According to SevenNet-l3i5 (machine-learned potential), FeNi2 (space group I4/mmm) has a volume of the conventional unit cell (6 atoms) of 68.21 Å³. At the PET-MAD-S 1.6 (machine-learned potential) level, Sr4Rh4PbSi3 (space group I4mm) (remark: doubtful: it relaxed to a cell whose proportions differ from the given one's by over 8%) shows a cell volume (Z = 2) of 574.2 Å³. According to PBE+D3(BJ), Bi2Sb2Se3Te3 (space group R3m) has a volume of the unit cell (hexagonal axes) of 892.5 Å³, a number of atoms in the cell of 30 and a volume per atom of 29.75 Å³. According to revTPSS, CdS4Tm2 thiospinel has a unit-cell volume (Z = 8) of 1379 Å³. According to SevenNet-0 (machine-learned potential), Bi2OS2 (space group Ibam) has a unit cell volume (20 atoms) of 445.1 Å³ and a volume per atom of 22.25 Å³. At the PET-OMat-S (machine-learned potential) level, full-Heusler AlRu2Ti shows a unit cell volume of 225.7 Å³ and a number of atoms in the cell of 16. According to DFT (PBEsol), PbSSeSn (space group Pmm2) has a volume of the unit cell of 106.2 Å³, a number of atoms in the cell of 4 and a volume per atom of 26.54 Å³. According to DFT (PBEsol), CCrNTi3 (space group Amm2) has a cell volume V (12 atoms) of 139.3 Å³. At the r2SCAN meta-GGA level, BaKLu3O6 (space group C2) shows a unit-cell volume (Z = 2) of 364.3 Å³. According to r2SCAN meta-GGA, CaInLaTe3 (space group Cmcm) has a cell volume V (Z = 4) of 939.8 Å³. At the DFT (PBEsol) level, CsF6LiZr (space group P312) shows a unit cell volume of 166.9 Å³ and a number of formula units Z of 1. According to r2SCAN meta-GGA, Al5Ni4Pt (space group P4/mmm) has a volume of the unit cell of 122.8 Å³ and a number of atoms in the cell of 10. According to DFT (PBEsol), BrCs2I3Rb2 (space group Cm) has a cell volume of 791.9 Å³ and a number of formula units Z of 2. At the r2SCAN meta-GGA level, scandium zirconate (Sc4Zr3O12) (space group P-1) shows a unit cell volume (Z = 2) of 446.1 Å³. According to DFT (PBEsol), Cu2ZnSnSe4 (space group Pmn21) has a volume of the unit cell (16 atoms) of 363.5 Å³. At the r2SCAN meta-GGA level, SbSeSn (space group Pmn2_1) shows a unit cell volume (Z = 2) of 186.4 Å³. At the DFT (PBEsol) level, MoTe8Zr (space group P422) shows a unit-cell volume of 285.0 Å³, a number of atoms in the cell of 10 and a volume per atom of 28.50 Å³. At the DFT (PBEsol) level, AlScZr (space group I4mm) shows a volume of the conventional unit cell of 122.0 Å³ and a number of formula units Z of 2. At the PET-OMAD-S (machine-learned potential) level, BaCu2S2 (space group I41/amd) shows a cell volume of 482.6 Å³, a number of formula units Z of 4 and a volume per atom of 24.13 Å³. At the DFT (PBE) level, Hf2N5Nb2Ti (space group Immm) shows a cell volume V of 217.6 Å³, a number of formula units Z of 2 and a volume per atom of 10.88 Å³. According to r2SCAN meta-GGA, Hf4O15Pb5Zr (space group R3c) has a unit cell volume (hexagonal axes) of 2146 Å³ and a number of formula units Z of 6. According to SevenNet-l3i5 (machine-learned potential), CoNiCu3 (space group Imm2) has a unit cell volume (10 atoms) of 113.4 Å³ and a volume per atom of 11.34 Å³. According to DFT-LDA, CsLaSe2 (space group P-3m1) has a cell volume of 136.3 Å³ and a number of formula units Z of 1. At the DFT (PBEsol) level, KRbAuBr3I (space group Pm) shows a cell volume V (7 atoms) of 255.6 Å³.